When Sr2RhIrO8 (P-1) is calculated with r²SCAN, the energy offset ΔE to the next same-spin valence band is 0.22 eV.
We ran r2SCAN+U on WO2F (C2/c) and found that its energy offset ΔE to the next same-spin valence band is 0.00 eV.